compound  space group  theory  result
ZrNb4Mn5  P4/mmm  r2SCAN meta-GGA  shortest Nb–Mn distance 2.64 Å; shortest Zr–Mn distance 2.95 Å
triclinic LiSiTe2  P-1, No. 2  r2SCAN+rVV10  Si–Si nearest-neighbor distance 2.33 Å; shortest Si–Te distance 2.45 Å; shortest Li–Te distance 2.92 Å
Co4GaSb12  Im-3  r2SCAN meta-GGA  shortest Co–Sb distance 2.54 Å; shortest Ga–Sb distance 3.36 Å
monoclinic Zr4TiBi  C2/c, No. 15  r2SCAN meta-GGA  shortest Zr–Ti distance 2.84 Å; shortest Zr–Bi distance 3.04 Å
monoclinic Co5Ni3Al18  Cm, No. 8  r2SCAN meta-GGA  shortest Co–Al distance 2.36 Å; shortest Ni–Al distance 2.36 Å
Mn5NiPd6  Immm  r2SCAN meta-GGA  shortest Mn–Pd distance 2.65 Å; shortest Ni–Pd distance 2.70 Å
perovskite MnVO3  Pnma, No. 62  r2SCAN+U  shortest V–O distance 1.85 Å; shortest Mn–O distance 2.09 Å
quaternary Heusler CrFeCoGa  -  r2SCAN meta-GGA  shortest Cr–Co distance 2.50 Å; shortest Cr–Fe distance 2.50 Å; shortest Fe–Ga distance 2.50 Å
hexagonal Ag2Ga6Al  P-6m2, No. 187  r2SCAN meta-GGA  Ga–Ga nearest-neighbor distance 2.62 Å; shortest Ag–Ga distance 2.87 Å; Al–Al nearest-neighbor distance 2.89 Å
trigonal InMoO4  P-3m1, No. 164  r2SCAN+U  shortest Mo–O distance 1.72 Å; shortest In–O distance 2.13 Å
rhombohedral Y8AsP3Se4  R-3m, No. 166  r2SCAN meta-GGA  shortest Y–P distance 2.78 Å; shortest Y–As distance 2.83 Å; shortest Y–Se distance 2.92 Å
monoclinic RbTlPuCl6  Cc, No. 9  r2SCAN+U  shortest Pu–Cl distance 2.60 Å; shortest Tl–Cl distance 3.28 Å; shortest Rb–Cl distance 3.33 Å
monoclinic Ca2Ir2Ga3Sn  Cm, No. 8  r2SCAN meta-GGA  shortest Ir–Ga distance 2.54 Å; shortest Ir–Sn distance 2.68 Å; shortest Ca–Ir distance 2.90 Å
rhombohedral GaCrV2O6  R3, No. 146  r2SCAN+U  shortest Ga–O distance 1.92 Å; shortest Cr–O distance 1.97 Å; shortest V–O distance 1.97 Å
Gd6CrSi2S14  P1  r2SCAN meta-GGA  shortest Si–S distance 2.09 Å; shortest Cr–S distance 2.47 Å; shortest Gd–S distance 2.73 Å
ZrIn2Sb  P4mm  r2SCAN meta-GGA  shortest In–Sb distance 3.00 Å; shortest Zr–Sb distance 3.05 Å; shortest Zr–In distance 3.11 Å
trigonal Ni25Ge9  P-3, No. 147  r2SCAN meta-GGA  shortest Ni–Ge distance 2.32 Å; Ni–Ni nearest-neighbor distance 2.43 Å
monoclinic LaEuGe2O7  C2, No. 5  r2SCAN meta-GGA  shortest Ge–O distance 1.74 Å; shortest Eu–O distance 2.30 Å; shortest La–O distance 2.38 Å
rhombohedral Na4LaCe3S8  R-3m, No. 166  r2SCAN meta-GGA  shortest Ce–S distance 2.87 Å; shortest La–S distance 2.89 Å; shortest Na–S distance 2.97 Å
CaCo2Ga  P63/mmc  r2SCAN meta-GGA  shortest Co–Ga distance 2.39 Å; shortest Ca–Co distance 2.74 Å
monoclinic UVI6  C2/m, No. 12  r2SCAN+U+rVV10  shortest V–I distance 2.87 Å; shortest U–I distance 3.00 Å
Co3Ir2  C2/m  r2SCAN meta-GGA  Co–Co nearest-neighbor distance 2.55 Å; shortest Co–Ir distance 2.56 Å
PdTiTe4  P2/m  r2SCAN+rVV10  shortest Pd–Te distance 2.70 Å; shortest Ti–Te distance 2.72 Å
Y3RhPt2Al2Sn  Amm2  r2SCAN meta-GGA  shortest Rh–Al distance 2.58 Å; shortest Rh–Sn distance 2.76 Å; shortest Pt–Al distance 2.79 Å; shortest Y–Rh distance 2.87 Å; shortest Y–Pt distance 2.88 Å